First-principles data

HSEsol run on rhombohedral Ta2PtAl3 [R-3m] finished: cell volume V (hexagonal axes) = 272.8 Å³, number of formula units Z = 3, volume per atom = 15.16 Å³
DFT (r2SCAN) run on tetragonal La2ZnO4 [I4/mmm] finished: cell volume V (14 atoms) = 205.1 Å³
DFT (r2SCAN) run on monoclinic Lu2VO5 [C2/m] finished: cell volume (32 atoms) = 389.1 Å³, volume per atom = 12.16 Å³
rSCAN run on rhombohedral Sc3InSi4O14 [R-3m] finished: unit cell volume (hexagonal axes, Z = 3) = 608.1 Å³
r2SCAN+rVV10 run on Mg3Sn3Sb2I12 [P3m1] finished: unit cell volume = 739.2 Å³, number of formula units Z = 1
DFT-PBEsol run on AuSbSe [C2/m] finished: cell volume (Z = 4) = 298.9 Å³, volume per atom = 24.91 Å³
DFT (r2SCAN) run on Pt3In2Al [P6/mmm] finished: unit-cell volume (6 atoms) = 117.7 Å³
DFT-PBE run on orthorhombic ordered In0.5Al0.5N [Pmn21] finished: unit cell volume (8 atoms) = 104.6 Å³, volume per atom = 13.08 Å³
DFT-PBE run on rhombohedral Sr3TeO6 [R-3] finished: unit cell volume (hexagonal axes, Z = 6) = 1001 Å³, volume per atom = 16.68 Å³
DFT-PBEsol run on Au3Mg [I4/mmm] finished: volume of the conventional unit cell (Z = 2) = 136.9 Å³, volume per atom = 17.11 Å³
PET-MAD-S 1.6 (machine-learned potential) run on tetragonal CaScTaIr2 [I-4m2] finished: conventional cell volume = 209.7 Å³, number of atoms in the cell = 10, volume per atom = 20.97 Å³
DFT-PBEsol run on Pb5Se4Te [C2/m] finished: unit cell volume (20 atoms) = 584.3 Å³
DFT (r2SCAN) run on tetragonal Cs2OsO2F4 [I4/mmm] finished: volume of the conventional unit cell (18 atoms) = 375.5 Å³
DFT-PBEsol run on SrMnIrAs2 [F222] finished: cell volume = 384.8 Å³, number of formula units Z = 4
DFT-PBE run on orthorhombic TiPtSiGe [Pmc21] finished: unit cell volume (Z = 2) = 130.4 Å³, volume per atom = 16.30 Å³
r2SCAN+rVV10 run on WAs [Pnma] finished: cell volume V (8 atoms) = 130.0 Å³
r2SCAN+rVV10 run on InTaF8 [P321] finished: unit-cell volume (Z = 2) = 264.4 Å³
r2SCAN+rVV10 run on monoclinic PbInSeI [P21/m] finished: conventional cell volume = 260.1 Å³, number of atoms in the cell = 8
r2SCAN+rVV10 run on monoclinic TiSnS4 [C2/m] finished: volume of the unit cell (12 atoms) = 258.0 Å³
DFT-PBEsol run on β-Ga2Se3 [Cc] finished: cell volume = 489.1 Å³, number of atoms in the cell = 20, volume per atom = 24.46 Å³
DFT (r2SCAN) run on hexagonal HfBeSi [P63/mmc] finished: conventional cell volume (Z = 2) = 84.00 Å³
DFT-PBE run on monoclinic MgZnSn2O6 [Cm] finished: unit cell volume (20 atoms) = 287.6 Å³
MS2 run on orthorhombic TiNbSiGe [Pmm2] finished: cell volume V = 126.0 Å³, number of atoms in the cell = 8
r2SCAN+rVV10 run on monoclinic NaSr2YSe4 [P2/m] finished: conventional cell volume = 219.7 Å³, number of formula units Z = 1